r²SCAN gives PtMo$_{2}$Nb (No. 131) a unit-cell volume of 128.4 Å³ and a number of formula units Z of 2. PET-OMat-S (machine-learned potential) gives Ru$_{7}$Ti (No. 225) a unit cell volume of 448.6 Å³ and a number of atoms in the cell of 32. GGA-PBEsol gives Ti3B2O (Immm) a unit cell volume of 126.0 Å³ and a number of atoms in the cell of 12. r2SCAN+U predicts that Ti$_{3}$NiO$_{8}$ (No. 65) has a unit-cell volume of 240.2 Å³ and a number of atoms in the cell of 24. r²SCAN gives Cd$_{2}$Rb$_{5}$As$_{3}$ (No. 139) a conventional cell volume (Z = 2) of 662.6 Å³ and a volume per atom of 33.13 Å³. r²SCAN gives NbCrCo (Amm2) a cell volume V of 320.4 Å³, a number of atoms in the cell of 24 and a volume per atom of 13.35 Å³. r²SCAN gives Cu$_{3}$CsO$_{2}$ (No. 164) a volume of the unit cell of 125.9 Å³ and a number of atoms in the cell of 6. HSE gives YScB$_{2}$O$_{6}$ (No. 148) a unit cell volume (hexagonal axes, Z = 3) of 327.0 Å³ and a volume per atom of 10.90 Å³.